Task: estimate the r2SCAN meta-GGA result for RuPu3Ca4N8 (R-3m, no. 166).
Answer: Ru-site Vzz -7.81 ×10²¹ V/m², EFG asymmetry parameter η at the Ru site 0.00, magnitude of the Ru quadrupole coupling constant 86.9 MHz and highest zero-field quadrupole resonance frequency of the Ru nuclei 26.1 MHz

Q: What does r2SCAN+D3(BJ) give for LiBeP (R-3m)?
A: The formation enthalpy is -0.6 eV per atom.

Q: What does r2SCAN meta-GGA give for Al2GaIn2N5 (R3m, no. 160) (+1% uniaxial strain along [1-100])?
A: The lowest zone-center optical phonon frequency (negative if imaginary) is 62.46 cm^-1.

Q: What does phonons at Γ and the response to a field (r2SCAN+rVV10) give for Bi2AgTlSe4 (R-3m, no. 166) (temperature: 600, bands: hse06, carriers: electrons, doping: 19)?
A: The DC dielectric constant specified in the AMSET settings is 75.3 and the effective POP energy is 17 meV.

Task: estimate the r2SCAN meta-GGA result for Hf2PbN (P63/mmc).
Answer: volumetric mass density 13.92 g/cc, energy relative to competing phases 88 meV atom⁻¹, cohesive energy of the solid 6.03 eV per atom and density of states at the Fermi level 0.42 per eV per atom

Task: estimate the r2SCAN+U result for Cr3Sr4O9 (P1, no. 1).
Answer: distance to the convex hull 10 meV atom⁻¹ and volumetric mass density 5.16 g/cc

Q: What does HSE06 hybrid DFT give for a random substitutional alloy of Sc2Te2.688Se0.312 (Fddd, no. 70)?
A: The computed Eg (with SOC) is 0.37 eV, the computed bowing constant of the band gap is 0.35 eV and the bowing parameter with spin-orbit coupling is 0.27 eV.

Q: What does r2SCAN+rVV10 give for a (11-1) slab of vendidaite (Al2(SO4)(OH)3Cl·6H2O) (O (out of OH2) termination above H, 2 H (out of OH2) and H)?
A: The O surface-atom displacement along the outward normal, referenced to the slab center is -0.80 Å.

Task: estimate the r2SCAN meta-GGA result for CaRa2PoO6 (Fm-3m, no. 225).
Answer: Po 6p PDOS per atom integrated over occupied states 1.3, normalized first moment of the occupied Po 6p projected density of states about the VBM -4.11 eV, O 2p PDOS per atom integrated over occupied states 5.2 and normalized first moment of the occupied O 2p projected density of states about the VBM -1.41 eV

Q: What does HSE06 hybrid DFT give for MoO2(HPO4)·H2O (P21/m, no. 11)?
A: The clamped-ion dielectric permittivity ε(∞) is 2.75, the refractive index is 1.66, the linear birefringence is 0.129, the sub-gap reflectivity R is 0.061 and the clamped-ion polarisability is 12.1 Å³ per formula unit.

Task: estimate the r2SCAN meta-GGA result for LaCeIr2Ga6 (Amm2) (remark: without LO-TO splitting).
Answer: maximum zone-center phonon frequency (no LO-TO splitting) 251 cm^-1

Task: estimate the HSE06 + SOC result for In0.8125Ga0.1875P/GaAs0.625Sb0.375 on GaAs(001).
Answer: ΔEc (GaAs0.625Sb0.375 relative to In0.8125Ga0.1875P) 0.187 eV, ΔEv (In0.8125Ga0.1875P relative to GaAs0.625Sb0.375) -0.893 eV, computed energy gap of In0.8125Ga0.1875P 1.564 eV and computed energy gap of GaAs0.625Sb0.375 0.859 eV